1. AlSb₃O₆ (Cmc2₁, orthorhombic): DD-RSH-CAM calculated electronic band gap from the dielectric-dependent range-separated hybrid DD-RSH-CAM 4.92 eV